First-principles data

## SnV5(PO4)6 in P1
r²SCAN+U results
J_s: 0.080 T
Fermi-level spin polarization: 100 %